First-principles data

## film of orthorhombic Pt3Ge2(001) on tetragonal Bi2OS2(001)
r2SCAN+rVV10 results
closest atomic contact across the interface: 2.32 Å

## Cs3MgTiBr9 in P6322, No. 182
an independent-particle absorption spectrum (r2SCAN, shifted to HSE06's gap) results
calculated absorption onset relative to the band gap: 0.09 eV
birefringence at 589 nm: 0.022
n at 589 nm: 2.01

## K4AuI3 in Cmmm, No. 65
r2SCAN+rVV10 results
hole effective mass along c: 1.8 m0
m_h* (∥ b): 7.4 m0
a-axis hole effective mass: 12 m0

## Sr6Y2Al4O15 in C2, No. 5, Y on the Sr site (Y_Sr), site 2b at 0 0.94 0.5, in the growth that favours it most
r2SCAN with HSE06 band edges results
remark: further charges may be stable
formation energy at the VBM for charge state +1: -3.78 eV
formation energy at the VBM for charge state -1: 7.24 eV

## V2CH in R-3m, No. 166
r²SCAN results
density: 5.66 g cm⁻³
D(E_F): 0.528 per eV per atom

## Nd2AlO3N in I4mm, No. 107
r²SCAN results
remark: without LO-TO splitting
top zone-centre optical mode: 712 cm^-1

## Y3TiO in Pm-3m, No. 221
MS-PBEl results
magnetization M: 0.58 Bohr magnetons per atom

## NaInSe2 in R-3m, No. 166
r²SCAN results
ΔE_f: -1.01 eV/atom

## Na4Be4AsP3 in I4mm, No. 107
HSE results
remark: doubtful: it includes the strain energy of another functional's geometry
formation energy referenced to the P4/nmm phases of NaBeP and NaBeAs: 1.777 meV per atom

## Dy$_{3}$CuGeSe$_{7}$ in P6$_{3}$, hexagonal, antisite germanium on the dysprosium sublattice, at the allowed chemical potentials that minimize its formation energy
r2SCAN with HSE06 band edges results
remark: further charges may be stable
formation energy at the VBM for charge state +1: 1.88 eV
formation energy at the VBM for charge state 0: 1.27 eV
formation energy at the VBM for charge state -1: 1.65 eV

## Mg2Hf4Zr in Cmmm, No. 65
r²SCAN results
real part of the dielectric function at 633 nm: -8.4
dielectric loss factor ε″ at 633 nm wavelength: 19

## Fe4PtPd3 in Pmma, neutral Pd-on-Pt antisite, 32-atom cell, from the pure elements
MACE-MPA-0 (machine-learned potential) results
formation energy E_f: 0.40 eV

## Sr3In11 in Immm, (123) surface, ending in In over In and 2 In
r²SCAN results
mean of the two principal surface stresses (tension positive): 1.0 N/m

## Ta5Ru in P4/mmm, No. 123
r²SCAN results
average Bader volume per Ta atom: 16.8 Å3
average Bader volume per Ru atom: 19.1 Å3

## YNi2Sn in P63/mmc
r²SCAN results
avg. Bader charge (Y): 1.68 e
avg. Bader charge (Ni): -0.75 e
avg. Bader charge (Sn): -0.18 e

## PtP2O6 in Pmna, No. 53, S on the O site (S_O), site 8i at 0.11 0.26 0.83
r2SCAN with HSE06 band edges results
PL FWHM (300 K, electron capture, initial charge +1): 0.55 eV